DFT results

MnPd₆As (#123) was studied in r²SCAN, where its volume equals 15.0 Å³/atom.
Cu3S2Se (R3m) was studied in SevenNet-0 (machine-learned potential), where its volume equals 18.7 Å³/atom.